DFT results

| Compound | Space group | Functional | Volume of the conventional unit cell (hexagonal axes, 30 atoms) [Å³] |
|---|---|---|---|
| rhombohedral Cd3 Pb2 Se4 Te1 | R3m | HISS+SOC | 1008 |